Crystal	Space group	Functional	Result
Ba2ZrS2Te2	I4/mmm	PET-OMat-S+D3(BJ) (machine-learned potential)	volume of the unit cell (Z = 2) 433.5 Å³
HfNTi	Cmmm	PET-MAD-S 1.6 (machine-learned potential)	volume of the conventional unit cell 165.5 Å³; number of formula units Z 4
Cd2S2Se2Ti	Fmm2	r2SCAN meta-GGA	volume of the unit cell (Z = 4) 769.6 Å³; volume per atom 27.49 Å³
stannic selenide (SnSe2)	Pbcn	vdW-DF3-opt2	volume of the conventional unit cell (12 atoms) 321.0 Å³
Cu4LaNi	Cmmm	optB86b-vdW	cell volume V (12 atoms) 182.3 Å³
Cd2OS	Pmmn	HSE06 hybrid DFT	cell volume (8 atoms) 140.9 Å³; volume per atom 17.61 Å³
ullmannite-type PdSSb	-	r2SCAN meta-GGA	unit cell volume 243.4 Å³; number of formula units Z 4
BBiMnO4	Pnma	r2SCAN+U	volume of the unit cell 372.4 Å³; number of atoms in the cell 28; volume per atom 13.30 Å³